## monoclinic Al$_{2}$ZnCu$_{2}$Se$_{5}$ (Cm, monoclinic)
r²SCANh results
calculated bandgap: 1.62 eV

## cubic YIr$_{2}$(111) on hexagonal Cd(0001)
r²SCAN+rVV10 results
ideal work of separation: 2.67 J/m²
shortest interfacial contact distance: 2.73 Å
contact potential difference (CPD): -0.18 eV

## triclinic HfAu$_{2}$Cs$_{2}$Se$_{3}$S (P1, triclinic)
GGA-PBEsol results
θ$_{D}$ from the mean sound velocity: 163.7 K

## orthorhombic RhBr$_{2}$Cl (Fddd, orthorhombic)
r²SCAN+rVV10 shifted to the HSE06 gap results
index of refraction along a at a wavelength of 589 nm: 2.49
index of refraction for b-polarized light (589 nm): 2.72
c-axis refractive index at 589 nm: 2.69